DFT results

Q: What does r²SCAN give for Ag₈Pd₄Sr (I4/mmm)?
A: The energy above hull is 20 meV/atom, the cohesive energy is 3.35 eV/atom, the states at Fermi level is 0.28 per eV per atom, the unenhanced Sommerfeld coefficient is 8.5 mJ/(mol K²) and the density is 9.59 g/cm³.

Task: estimate the PBEsol+DMFT result for CrCo5 (P-62m).
Answer: electronic heat capacity coefficient γ 40.932 mJ/(mol K²)

Task: estimate the r²SCAN result for Au₂LaBa (Pmn2₁).
Answer: energy above hull 22 meV/atom, cohesive energy 4.03 eV/atom, states at Fermi level 0.84 per eV per atom, unenhanced Sommerfeld coefficient 7.92 mJ/(mol K²), density 9.17 g/cm³ and formation energy with spin-orbit coupling -0.834 eV/atom

Q: What does r²SCAN give for L21 CuNi₂Sb?
A: The energy above hull is 67 meV/atom, the cohesive energy is 4.00 eV/atom, the states at Fermi level is 0.47 per eV per atom, the unenhanced Sommerfeld coefficient is 4.40 mJ/(mol K²), the density is 9.67 g/cm³ and the formation energy with spin-orbit coupling is -0.057 eV/atom.

Task: estimate the r²SCAN result for Al₂NiHf₃C (Fd3̄m).
Answer: energy above hull 0.0 meV/atom, cohesive energy 6.27 eV/atom, states at Fermi level 0.50 per eV per atom, unenhanced Sommerfeld coefficient 8.19 mJ/(mol K²), density 10.23 g/cm³ and formation energy with spin-orbit coupling -0.770 eV/atom

Task: estimate the r²SCAN result for Al₂Ru₂LaB (P4/mmm).
Answer: energy above hull 0.0 meV/atom, cohesive energy 5.67 eV/atom, states at Fermi level 0.32 per eV per atom, unenhanced Sommerfeld coefficient 4.56 mJ/(mol K²) and density 6.68 g/cm³

Q: What does r²SCAN give for Pd₃YBa₄O₁₂ (R3̄m)?
A: The energy above hull is 6 meV/atom, the cohesive energy is 4.96 eV/atom, the states at Fermi level is 0.44 per eV per atom, the unenhanced Sommerfeld coefficient is 20.6 mJ/(mol K²) and the density is 6.47 g/cm³.

Task: estimate the PBEsol+DMFT result for the (101̄0) face of ZnCo₃ (R3̄m) (4.3 Å thick film).
Answer: electronic heat capacity coefficient γ 96.76 mJ/(mol K²)

Task: estimate the r2SCAN, quasi-harmonic to first order, at constant pressure, with the electrons' part, if any result for CoYC (P4₂/mmc).
Answer: heat capacity at constant pressure at 300 K by r2SCAN 61.2 J/(mol K)

Task: estimate the r²SCAN result for Fe₄ScGe₆ (Fmm2).
Answer: energy above hull 141 meV/atom, cohesive energy 4.26 eV/atom, states at Fermi level 0.11 per eV per atom, unenhanced Sommerfeld coefficient 3.0 mJ/(mol K²) and density 7.13 g/cm³

Task: estimate the r2SCAN+rVV10 result for La₃GeN (P4/mbm).
Answer: energy above hull 25 meV/atom, cohesive energy 5.39 eV/atom, states at Fermi level 0.60 per eV per atom, unenhanced Sommerfeld coefficient 7.00 mJ/(mol K²) and density 6.66 g/cm³

Task: estimate the r²SCAN result for TiCu₄Se₄ (I4̄2m).
Answer: vibrational entropy (50 K) 40.5 J/(mol K), vibrational entropy (100 K) 117.9 J/(mol K), vibrational entropy (200 K) 240.3 J/(mol K), vibrational entropy (298 K) 322.2 J/(mol K), vibrational entropy (600 K) 474.3 J/(mol K) and vibrational entropy (1000 K) 587.7 J/(mol K)

Q: What does r²SCAN give for Sn₂GeSi (I4̄2d)?
A: The isochoric heat capacity (50 K) is 31.6 J/(mol K), the isochoric heat capacity (100 K) is 58.8 J/(mol K), the isochoric heat capacity (200 K) is 84.0 J/(mol K), the isochoric heat capacity (298 K) is 92.0 J/(mol K), the isochoric heat capacity (600 K) is 97.6 J/(mol K) and the isochoric heat capacity (1000 K) is 99.2 J/(mol K).

Q: What does r²SCAN give for MgNiSn4 (I4/mcm)?
A: The energy above hull is 142 meV/atom, the cohesive energy is 3.23 eV/atom, the states at Fermi level is 0.36 per eV per atom, the unenhanced Sommerfeld coefficient is 5.04 mJ/(mol K²), the density is 6.88 g/cm³ and the formation energy with spin-orbit coupling is 0.009 eV/atom.

Q: What does r2SCAN+DMFT at 600 K with a fixed double counting, paramagnetic give for CoSi (Pnma)?
A: The paramagnet's gap by DMFT is 0.0 eV, the mass enhancement by DMFT is 1.42, the electronic heat capacity coefficient γ by DMFT, per formula unit is 3.7 mJ/(mol K²), the largest instantaneous local moment along one axis by DMFT is 1.31 μB and the paramagnet's largest lasting local moment along one axis by DMFT is 0.16 μB.
Measurements on CoSi (P213) find a Sommerfeld coefficient of 1.3 mJ/(mol K²).

Task: estimate the r2SCAN+U result for Sn₂MnO₆ (P4₂/mnm).
Answer: vibrational entropy (50 K) 5.4 J/(mol K), vibrational entropy (100 K) 28.8 J/(mol K), vibrational entropy (200 K) 89.1 J/(mol K), vibrational entropy (298 K) 146.7 J/(mol K), vibrational entropy (600 K) 277.2 J/(mol K) and vibrational entropy (1000 K) 386.1 J/(mol K)

Task: estimate the r2SCAN+rVV10 result for K₂RbBr₃ (P3̄m1).
Answer: isochoric heat capacity (50 K) 90.0 J/(mol K), isochoric heat capacity (100 K) 129.6 J/(mol K), isochoric heat capacity (200 K) 144.0 J/(mol K), isochoric heat capacity (298 K) 147.0 J/(mol K), isochoric heat capacity (600 K) 148.8 J/(mol K) and isochoric heat capacity (1000 K) 149.4 J/(mol K)

Q: What does PBEsol+DMFT give for a (110) film of HfTiCu (about 11 Å thick)?
A: The electronic heat capacity coefficient γ is 11.172 mJ/(mol K²).

Task: estimate the r²SCAN result for Zn₃Pt₂MgLa₂ (Cm).
Answer: energy above hull 24 meV/atom, cohesive energy 3.94 eV/atom, states at Fermi level 0.42 per eV per atom, unenhanced Sommerfeld coefficient 7.92 mJ/(mol K²), density 8.82 g/cm³ and formation energy with spin-orbit coupling -0.751 eV/atom

Q: What does PBEsol+DMFT give for Sn₄PdRhBa₂ (Amm2) (P = 1.5 GPa)?
A: The electronic heat capacity coefficient γ is 8.952 mJ/(mol K²).

Q: What does r²SCAN give for Cu₆Sn₅ in which gold replaces 1 of 12 copper atoms?
A: The volume change on forming from the elements is -5.20 %, the heat of formation is -0.0491 eV/atom and the energy above competing phases is 0.012 eV/atom.

Q: What does r²SCAN give for Pt₃SrSi (C2/m)?
A: The energy above hull is 77 meV/atom, the cohesive energy is 5.57 eV/atom, the states at Fermi level is 0.38 per eV per atom, the unenhanced Sommerfeld coefficient is 4.40 mJ/(mol K²), the density is 12.63 g/cm³ and the formation energy with spin-orbit coupling is -0.828 eV/atom.

Task: estimate the PBEsol+DMFT result for NbVPd8 (Cmmm).
Answer: electronic heat capacity coefficient γ 29.17 mJ/(mol K²)

Q: What does r²SCAN give for Ba2Cu2O5 (Pna21)?
A: The isochoric heat capacity (50 K) is 45.9 J/(mol K), the isochoric heat capacity (100 K) is 93.6 J/(mol K), the isochoric heat capacity (200 K) is 151.2 J/(mol K), the isochoric heat capacity (298 K) is 180.9 J/(mol K), the isochoric heat capacity (600 K) is 211.5 J/(mol K) and the isochoric heat capacity (1000 K) is 219.6 J/(mol K).